* Rb$_{2}$Ag$_{2}$SrBr$_{6}$ (space group C2/m): r2SCAN+rVV10 formation energy -1.48 eV/atom
* VPO4·H2O (space group C2/c): r2SCAN+U Curie temperature 8.1 K, mean field temperature 11 K, Curie Weiss temperature 11 K, magnon bandwidth 5.8 meV, spin wave stiffness 10 meV Å², exchange stiffness 0.10 pJ/m